Within r²SCAN+rVV10, NaLiScCl$_5$ (C2/c, No. 15) is found to have an electron mass (at 4° from c) of 1.2 m_e and an electron mass (at 4° from the normal to the bc plane) of 6.9 m_e.
Within r2SCAN, RuO(SO$_4$) (C2/c, No. 15) is found to have an electron mass (along c) of 0.28 m_e, an electron mass (normal to the bc plane) of 12 m_e and an electron mass (along b) of 19 m_e.